Calculated properties

Compound  Space group  experiment  Functional  Result
cubic ZrAu  Pm-3m, cubic  -  DFT-PBE  formation energy per atom -0.48 eV/atom
monoclinic Li4SiO4 (lithium orthosilicate)  Cm, monoclinic  Li4SiO4 (P21/m): density 2.33 g/cm³  DFT (r2SCAN)  volumetric mass density 2.42 g/cm³; E_compound − E_competing phases 46 meV per atom; cohesive energy 4.99 eV/atom